PET-MAD-S 1.6 (machine-learned potential) predicts that the neutral point defect Va_{Sn} in Au1 Cu2 Sn3 in R3̄c (24-atom cell, from the pure elements) has a formation energy E_f of 1.39 eV.